At the Boltzmann equation in r²SCAN+U level, spinel nickel germanate shows a proportion of κ_lat due to intermode phonon tunnelling at 300 K (Boltzmann transport, r²SCAN+U) of 1.00 % and a r2SCAN+U BTE mode-averaged phonon linewidth normalized by frequency at 300 K of 0.90 %.
According to Boltzmann equation in r²SCAN+U, Cu₃MgO₁₄V₄ (P1) has a proportion of κ_lat due to intermode phonon tunnelling at 300 K (Boltzmann transport, r²SCAN+U) of 40.90 % and a r2SCAN+U BTE mode-averaged phonon linewidth normalized by frequency at 300 K of 5.08 %.
At the Boltzmann equation in r²SCAN+U level, Fe₃O₂₀P₆ (C222₁) shows a proportion of κ_lat due to intermode phonon tunnelling at 300 K (Boltzmann transport, r²SCAN+U) of 54.67 % and a mode-averaged phonon linewidth normalized by frequency at 300 K in r2SCAN with a Hubbard U correction of 4.1 %.